DFT results

Compound	Space group	Case	Theory	Computed band gap [eV]	measured
γ-InSe	R3m	-	HSE06	1.15	band gap 1.32 eV (rhombohedral, indirect)
Hf3TiS4Se4	P-3m1	+1.5% biaxial strain in the (0001) plane	LDA	0.00	-